Simulation summary

When Sr2IrC in Immm is calculated with r2SCAN+rVV10, the Sr 4d projected DOS at the Fermi level (states/eV per Sr atom) is 0.50, the Ir 5d projected DOS at the Fermi level (states/eV per Ir atom) is 0.34 and the C 2p projected DOS at the Fermi level (states/eV per C atom) is 0.27.
When In2P2Se3S5 in P2 is calculated with HSE06+D3, the cell volume per atom is 24 Å³/atom.
We ran r2SCAN+rVV10 on C6H14F4N2O2Zr in #2 and found that its E above hull is 140 meV atom⁻¹, its atomization energy per atom is 4.55 eV per atom and its mass density is 2.06 g/cm³.
When La6InBi2Te3 in C2/m is calculated with r2SCAN+rVV10, the shear modulus μ is 27.9 GPa, the elastic modulus is 71.3 GPa, the Poisson's ratio (μ) is 0.28, the mass density is 6.90 g/cm³, the bulk modulus is 53.7 GPa and the universal anisotropy index A^U is 2.6.
We ran r2SCAN+rVV10 on Fd-3m Si(100) with a C2/c Li3TaO4(001) overlayer and found that its shortest interatomic distance across the interface is 1.69 Å and its interfacial dipole energy is -2.04 eV.
We ran r2SCAN on Zr16Ta8AgC16 in P-1 (no spin) and found that its mass density is 8.74 g/cm³, its atomization energy per atom is 7.53 eV per atom and its electronic density of states at the Fermi level N(EF) is 0.276 per eV per atom.
We ran r2SCAN on largely disordered CdRe on amorphous HfO2 with 2 O/nm² between them (remark: a learned potential made the glass; this method failed its lab check) and found that its eWF is 4.282 eV.
We ran HSE06@PBE on MgZn5S3Te3 in P3m1 (+1.5% uniaxial strain along [11-20]) and found that its calculated min. direct gap is 1.256 eV.
When TiCoCu in #63 is calculated with r2SCAN, the shortest Cu–Cu bond length is 2.36 Å, the nearest-neighbour bond length d(Co–Cu) is 2.47 Å and the nearest-neighbour bond length d(Ti–Co) is 2.47 Å.
When HfSeS in #164 (superlattice, 4/4 stacking) is calculated with PET-OMAD-S+D3(BJ) (machine-learned potential), the average κL at 300 K is 7.502 W m-1 K-1, the κL (⊥ c, 300 K) is 10.20 W m-1 K-1, the lattice thermal conductivity κL along c at 300 K is 2.098 W m-1 K-1 and the directionally averaged lattice thermal conductivity at 300 K without isotope scattering is 7.612 W m-1 K-1.
We ran r2SCAN with HSE06 band edges on a TiGa3/β-Ga2O3(001) Schottky contact (remark: this method failed its lab check) and found that its Schottky barrier Φn is 0.08 eV and its Schottky barrier Φp is 4.10 eV.
When Ag6Ga in #166 is calculated with r2SCAN, the Ag 4d projected DOS at the Fermi level (states/eV per Ag atom) is 0.048, the Ga 4s projected DOS at the Fermi level (states/eV per Ga atom) is 0.10 and the Ga 4p projected DOS at the Fermi level (states/eV per Ga atom) is 0.64.
When Bi2Te7Cl8 in P-1 is calculated with r2SCAN+rVV10, the average Bader charge of Bi is 1.75 e, the average Bader charge of Te is 0.22 e and the average Bader charge of Cl is -0.63 e.
We ran r2SCAN+rVV10 on Rb7O2Br3 in I4/mmm and found that its E above hull is 17 meV atom⁻¹, its atomization energy per atom is 2.88 eV per atom and its mass density is 3.56 g/cm³.
When Sc5Sb3N in P63/mcm is calculated with r2SCAN, the cell volume per atom is 20 Å³/atom.
When EuNi2B2C in #139 is calculated with r2SCAN, the real dielectric function ε1(633 nm) is 1.0 and the ε″(633 nm) is 18.
When Ti6IrSe2 in #189 is calculated with r2SCAN, the number of electrons in occupied 3d states per Ti atom is 3.0, the band center ε_3d − EF of occupied Ti states is -1.75 eV, the number of electrons in occupied 5d states per Ir atom is 7.9, the band center ε_5d − EF of occupied Ir states is -3.81 eV, the number of electrons in occupied 4p states per Se atom is 4.5 and the band center ε_4p − EF of occupied Se states is -5.86 eV.
When Ag2P2O7 in #12 (+1.12% [001]/[010] shear strain) is calculated with PBEsol, the softest optical mode frequency at q = 0 (negative if unstable) is 51.09 1/cm.
We ran r2SCAN on SrRhAuGa2 in #129 and found that its electric field gradient Vzz at Sr is -0.10 ×10²¹ V/m², its EFG asymmetry (Sr) is 0.00, its unsigned quadrupole coupling constant (QCC) of Sr is 0.739 MHz, its highest ν_NQR(Sr) is 0.123 MHz, its electric field gradient Vzz at Rh is 7.08 ×10²¹ V/m² and its EFG asymmetry (Rh) is 0.00.
When AgBi2O4 in #130 (evaluated at temperature T = 300 K) is calculated with r2SCAN, the ω at 50% κph accumulation is 32 1/cm and the ω at 90% κph accumulation is 129 1/cm.
When Ru2Cu3 in #139 is calculated with SevenNet-l3i5 (machine-learned potential), the elastic constant C11 is 242.0 GPa, the elastic constant C12 is 177.8 GPa, the elastic constant C13 is 165.1 GPa, the elastic constant C33 is 213.3 GPa and the elastic constant C44 is 60.69 GPa.
When F-43m InAs(110) with a P6/mmm TaB2(10-11) overlayer is calculated with r2SCAN+rVV10 with HSE06 band edges (remark: this method failed a lab check: a barrier's change between two metals on one substrate), the Schottky barrier Φn is -0.59 eV and the Schottky barrier Φp is 0.88 eV.
We ran r2SCAN+rVV10 on CoTe2 in Pa-3 and found that its enthalpy of formation is -0.2 eV per atom. As measured, CoTe2 (Pnnm) has a formation enthalpy of -19.5 kcal/mol (measured at 603-723 K, corrected to 298 K with estimated heat capacity change, emf cell).
When ordered Ba0.5Ca0.5AuAs0.5P0.5 in #12 is calculated with r2SCAN, the Γ-point frequency of the computational cell's topmost phonon branch is 274.2 1/cm and the ΔE_mix vs. P-3m1 BaCaAu2As2 and P-3m1 BaCaAu2P2 is -0.352 meV atom⁻¹.
We ran r2SCAN on Sc3ZrCo in C2/m and found that its average volume of scandium atoms by Bader partitioning is 14.5 Å³, its average volume of zirconium atoms by Bader partitioning is 33.4 Å³ and its average volume of cobalt atoms by Bader partitioning is 27.1 Å³.
When La3ScO6 in Cmc21 is calculated with r2SCAN, the powder d_eff is 2.79 pm/V, the max. d_SHG (all polarizations parallel) is 4.99 pm/V and the Miller's delta is 0.093 pm/V.
When LaMoO4F in #12 is calculated with r2SCAN (remark: without LO-TO splitting), the ω_max(Γ) is 956 1/cm.
We ran SevenNet-l3i5 (machine-learned potential) on Ta2HfNbC2 in #2 and found that its shear modulus (VRH average) is 85.12 GPa, its VRH-averaged elastic modulus E is 225.7 GPa, its Γ-point frequency of the computational cell's topmost phonon branch is 673.4 1/cm, its ΔE_mix vs. C2/m TaNbC and C2/m TaHfC is -7.984 meV atom⁻¹, its ν (Hill average) is 0.326 and its polycrystalline longitudinal sound velocity is 5.156 km s⁻¹.
When Cu2AuSnSe4 in I-42m is calculated with r2SCAN, the shear modulus μ is 17.9 GPa, the elastic modulus is 49.2 GPa, the Poisson's ratio (μ) is 0.38, the mass density is 6.64 g/cm³, the bulk modulus is 66.2 GPa and the universal anisotropy index A^U is 0.91.
When MnScN2 in #12 is calculated with r2SCAN (remark: elastically unstable), the single-crystal elastic constant C44 is -46.0 GPa, the single-crystal elastic constant C55 is 194 GPa, the single-crystal elastic constant C66 is -30.0 GPa, the single-crystal elastic constant C15 is -69.3 GPa, the single-crystal elastic constant C25 is -6.0 GPa and the single-crystal elastic constant C35 is -49.8 GPa.
We ran r2SCAN on KCuF5 in Immm and found that its calculated smallest direct band-gap energy Eg,dir is 0.81 eV.
We ran r2SCAN on ZrAu2 in #139 and found that its Zr 4d projected DOS at the Fermi level (states/eV per Zr atom) is 0.73 and its Au 5d projected DOS at the Fermi level (states/eV per Au atom) is 0.059.